Within GGA-PBEsol, LaRhPb₃ (I4mm) is found to have a lowest zone-center optical phonon frequency (negative if imaginary) of 51.06 1/cm.